Calculated properties

- Ni$_{12}$ZnSb$_3$ (space group P4/mmm): r²SCAN d ln M/d ln V 4.70, bulk modulus 188 GPa
- Ti$_4$Mn$_3$Au (space group P4/mmm): r²SCAN d ln M/d ln V 6.32, bulk modulus 118 GPa
- CrTa$_2$Se$_4$ (space group C2/m): r²SCAN d ln M/d ln V 0.67, bulk modulus 81.8 GPa
- Cr$_4$Ga$_2$CN (space group P$\bar{3}$m1): r²SCAN d ln M/d ln V 1.32, bulk modulus 144 GPa
- CaWF$_5$ (space group C2/c): r²SCAN+U d ln M/d ln V 0.07, bulk modulus 69.2 GPa
- Fe$_5$Co$_2$ (space group R$\bar{3}$m): r²SCAN d ln M/d ln V 0.40, bulk modulus 196 GPa
- Fe$_2$Pd$_8$Au (space group C2/m): r²SCAN d ln M/d ln V 0.10, bulk modulus 175 GPa
- NiPtO$_4$ (space group Cmmm): r²SCAN+U d ln M/d ln V 0.83, bulk modulus 175 GPa